According to MACE-MPA-0 (machine-learned potential), BeAg2GeO4 (I-4) has a min. optical phonon freq. at Γ (imag. as negative) of 52.81 cm⁻¹.